Computed values

When Ti2PtPd in P4/mmm is calculated with DFT (PBEsol), the lowest optical phonon at the zone centre (negative if imaginary) is 86.56 cm⁻¹, the resistivity from phonons at 300 K (in the basal plane) is 19.62 μΩ cm, the resistivity from phonons at 300 K (along c) is 14.43 μΩ cm, the electron-phonon coupling constant λ is 0.498 and the electrons' mean free path at 300 K is 4.174 nm.

When Ga3TeSe2 in Cm (-0.5% biaxial strain in the (001) plane) is calculated with rVV10, the lowest optical phonon at the zone centre (negative if imaginary) is 45.58 cm⁻¹.